First-principles data

According to r2SCAN, calcium nitride bromide (R-3m) has an E_above_hull of 0.0 meV/atom, an atomization energy per atom of 4.21 eV per atom and a volumetric mass density of 3.55 g/cm^3.
At the r2SCAN level, Lu₂Nb₂O₇ (Fd-3m) shows a Lu 5d partial density of states at the Fermi level per eV per Lu atom of 0.004, a Lu 4f partial density of states at the Fermi level per eV per Lu atom of 0.00, a Nb 4d partial density of states at the Fermi level per eV per Nb atom of 0.16 and an O 2p partial density of states at the Fermi level per eV per O atom of 0.005.
According to DD-RSH-CAM, P on C's site in 3C-SiC (F-43m) (remark: further charges may be stable) has a trap depth Ec − Et (+1/0) of 0.04 eV. Measurements on SiC (4H, P63mc) find a defect level below the conduction band of 93 meV (for P, donor, deeper of two levels).
At the PBEsol level, Hf2SnSiO8 (Cmm2) shows a formation energy of -2.87 eV per atom.
At the r2SCAN level, Ca₄Mg₂Sr (Cmmm) shows a nearest-neighbour spacing d(Mg–Mg) of 3.07 angstrom, a closest Ca–Mg contact distance of 3.52 angstrom and a closest Sr–Mg contact distance of 3.94 angstrom.
According to r2SCAN, CdS₄Sc₈ (I4/m) has a total magnetic moment per atom of 0.00 Bohr magnetons per atom.
According to r2SCAN+rVV10, the (102) facet of MoPdTi₂ (P4/mmm) has a vacuum work function of 4.41 eV.
At the r2SCAN+U level, CoInLa₂O₆ (P2₁/c) shows a formation energy of -2.69 eV per atom.